DFT results

HSE06 predicts that orthorhombic AlHTe [Pnnm] has a calculated band gap of 3.74 eV.
LDA gives rhombohedral ordered Si0.5Sn0.5 [R-3m] an electronic DOS in a window of about ±0.4 eV centered on the Fermi energy of 0.234 states/eV per atom.
spin-polarised G0W0@r2SCAN (with PBE+U's spin-orbit coupling added) predicts that orthorhombic chromium oxyhydroxide [Pmn21] has a conduction band edge spin splitting (r2SCAN+G0W0 with SOC) of 0.00 eV, a fundamental gap from one-shot GW on top of r2SCAN with SOC included of 3.80 eV and a position of the lowest empty d state relative to the CBM from r²SCAN-based G₀W₀ with spin-orbit coupling of 0.00 eV.
r2SCAN predicts that hexagonal TlMo3Se3 [P63/m] has a mean atomic volume of 23.2 Å3/atom.
r2SCAN+U predicts that monoclinic Sr2MnSiO6 [P21/m] has a calculated density of 4.51 g/cm3 and an energy above the convex hull of competing phases of 69 meV/atom.
PBEsol predicts that AlZrC2 [R-3m] has a resistivity ρ at 300 K of 19.3 μΩ·cm.
mBJ gives orthorhombic Sr2ZrTiO6 [Amm2] a hole effective mass (harmonic mean over directions) of 1.642 m₀.
vdW-DF gives cubic CuAg3I4 [P-43m] a calculated band gap of 1.24 eV.
r2SCAN gives trigonal Al5Si5C4N6 [P3m1] a ΔE_f of -0.95 eV atom⁻¹.
PBEsol predicts that InBr [Cmcm] has a polycrystalline shear wave velocity of 1.355 km s⁻¹ and a Debye characteristic temperature from elastic data of 144.8 K.
the Bethe-Salpeter equation (on r2SCAN's bands) gives orthorhombic calcium silicon nitride [Pca21] (gap: G0W0) a lowest singlet exciton binding energy from the Bethe–Salpeter equation of 0.506 eV, an energy offset ΔE of the lowest optically bright exciton from the lowest singlet state of 0.000 meV, an energy spacing from the lowest singlet exciton (S_1) to the first nondark one of 0.000 meV, a total oscillator strength of the first bright excitonic transition of 0.81 per nm³, a lowest bright exciton oscillator strength for optimally polarised light of 2.4 per nm³ and an energy of the lowest singlet exciton relative to the lowest triplet of 103.2 meV.
r2SCAN+rVV10 gives tetragonal PaOCl3 [P42/mnm] a calculated band gap of 2.66 eV.